Q: What does HSE06 give for ordered Mg0.5Zn0.5SnTe2 [P2/m]?
A: The ΔH_f is -0.4 eV atom⁻¹.

Q: What does r2SCAN give for V3Mn2Al3 [Immm]?
A: The CIELAB lightness L* is 76, the a* is -1, the b* value is 0.00 and the CIELAB chroma is 1.

Q: What does HSE06+D3 give for CH2ClF [P21] (at 2 GPa)?
A: The wavenumber of the lowest-lying optical phonon at the Brillouin zone centre (negative if imaginary) is 67.70 1/cm.

Task: estimate the HSE06 result for the point defect S_I in Ac3Si2S8I [C2/c].
Answer: (−/+) thermodynamic transition level above the valence band edge 1.58 eV and (−/+) thermodynamic transition level below the conduction band edge 2.43 eV